ZrW2S5Te (space group Cm)
functional: HSE06+D3
unit cell volume: 379.8 Å³
number of formula units Z: 2
volume per atom: 21.10 Å³